| Crystal | Method | Remark | Result |
|---|---|---|---|
| dimolybdenum boride/6H-SiC(000-1) Schottky junction | r²SCAN with HSE06 band edges | this method failed its lab check | electron barrier 1.22 eV; hole barrier 1.69 eV |
| P6/mmm TiB2(10-12) on P42/mnm SnO2(100) | r²SCAN+rVV10 with HSE06 band edges | this method failed a lab check: a barrier's change between two metals on one substrate | electron barrier -0.346 eV; hole barrier 3.20 eV |
| thulium oxide–single-layer tungsten diselenide interface | r²SCAN with hybrid band edges | a learned potential made the glass; this method failed its lab check; 4f levels left out | electron barrier 2.587 eV; hole barrier 1.307 eV |
| ruthenium aluminide (110)/β-YF3-structured yttrium fluoride (010) | r²SCAN+rVV10 with HSE06 band edges | - | electron barrier 3.64 eV |
| I4/mcm Nb5Ge3(101) on C2/c LaNbO4(010) | r²SCAN+rVV10 with HSE06 band edges | this method failed a lab check: a barrier's change between two metals on one substrate | electron barrier 0.817 eV; hole barrier 4.44 eV |
| hafnium digermanide/c-BN(110) Schottky junction | r²SCAN with HSE06 band edges | this method failed its lab check | electron barrier 2.57 eV; hole barrier 3.21 eV |
| CoSi2 on Si(001), with segregated Be | r²SCAN with HSE06 band edges | this method failed its lab check | electron barrier 0.54 eV; hole barrier 0.58 eV |
| Pm-3n niobium-germanium(100)/Pnna GeAsSe(001) stack | r²SCAN+rVV10 with HSE06 band edges | this method failed a lab check: a barrier's change between two metals on one substrate | electron barrier 1.56 eV; hole barrier 0.715 eV |